compound	space group	theory	total spin moment [μB/formula unit]
indium(I) fluoride	Fm-3m	DFT-PBE	0.00